With DFT (r2SCAN), we obtain for ZrCoIrSn (F-43m) an ε_1 at 633 nm of 19 and an imaginary dielectric function ε_2(633 nm) of 15.
Calculations on NaP7 (I41/acd) with DFT (r2SCAN) yield an effective mass of electrons in the (001) plane of 3.9 m_0 and an electron effective mass along c of 0.97 m_0.
With HISS, we obtain for MAX-phase V2GaC(10-10) surface (5.0 Å film) a work function Φ of 4.70 eV.
With r²SCAN+rVV10, we obtain for Cs7SbH2Br2 (Imm2) an E_hull of 73 meV atom⁻¹, an atomization energy per atom of 2.23 eV atom⁻¹, a theoretical density of 3.61 g cm⁻³ and a formation energy per atom including spin-orbit coupling of -0.906 eV atom⁻¹.
Calculations on NbVSnC (P-3m1) with DFT (r2SCAN) yield a Bader volume averaged over Nb sites of 13.7 Å3, a Bader volume averaged over V sites of 9.8 Å3, a Bader volume averaged over Sn sites of 23.8 Å3 and a Bader volume averaged over C sites of 11.6 Å3.
With r²SCAN+U, we obtain for fayalite (Fe2SiO4) (at 600 K) a median v_g (heat carriers, lowest-κ direction) of 2.2 km/s and a median lifetime of the phonons responsible for heat conduction along the hardest heat-flow direction of 2.2 ps.
Calculations on LaScNi2Si4 (Amm2) with DFT (r2SCAN) yield a Ni 3d electron count per atom (filled states) of 8.9, a centroid of the occupied Ni 3d PDOS (E_F = 0) of -2.63 eV, a Si 3p electron count per atom (filled states) of 3.0 and a centroid of the occupied Si 3p PDOS (E_F = 0) of -3.74 eV.
Calculations on the Hf-terminated orthorhombic perovskite-structured SrHfO3 (010)/Hf (0001) interface with r²SCAN+rVV10 with HSE06 band edges yield a φ_Bn of 1.57 eV.